Simulation summary

Q: What does r2SCAN meta-GGA give for heterosite FeO₄P (remark: not the ground state)?
A: The total spin moment is 5.00 μB per formula unit.

Q: What does r2SCAN meta-GGA give for Fe₂NiO₃ in C2/m?
A: The total moment μ_tot is 0.00 μB per formula unit.

Q: What does DFT-LDA give for InMnRh₂ in P4/mmm?
A: The magnetic moment is 4.35 μB per formula unit.

Q: What does r2SCAN+rVV10 give for As₃Au₃CuNb in C2/m?
A: The net moment m per formula unit is 0.00 μB.

Q: What does DFT (PBEsol) give for Ga₂Rh₃Ti in Cmmm?
A: The total magnetic moment per formula unit is 0.00 μB.

Q: What does r2SCAN+rVV10 give for Cl₆K₂Th in C2/c?
A: The total moment μ_tot is 0.00 μB per formula unit.

Q: What does DFT (PBEsol) give for BiNSm₃ in Pm3̄m (remark: 4f moments left out)?
A: The magnetic moment per formula unit is 0.00 μB.

Task: estimate the r2SCAN meta-GGA result for NaCaGaH6 in F-43m.
Answer: total spin moment 0.00 μB/formula unit

Q: What does r2SCAN meta-GGA give for HgKSbTe₃ in Pmn2₁?
A: The net moment is 0.00 μB/formula unit.

Q: What does DFT (PBEsol) give for CdNa₂O₂ in Pbcn?
A: The magnetic moment per formula unit is 0.00 μB.

Task: estimate the r2SCAN+rVV10 result for F₂GaH₅N₂ in Pc.
Answer: magnetic moment 0.00 μB/formula unit

Q: What does r2SCAN+U give for perovskite MnO₃V?
A: The magnetic moment is 0.00 μB per formula unit.